## intermetallic Ba2AgAl3Sn4 (P-4m2, no. 115)
r²SCAN results
electrons per atom (filled shells, Ba 5p): 6.0
band centre from the Fermi level (filled shells, Ba 5p): -14.24 eV
electrons per atom (filled shells, Ag 4d): 9.8
band centre from the Fermi level (filled shells, Ag 4d): -5.00 eV
electrons per atom (filled shells, Al 3p): 2.2
band centre from the Fermi level (filled shells, Al 3p): -3.84 eV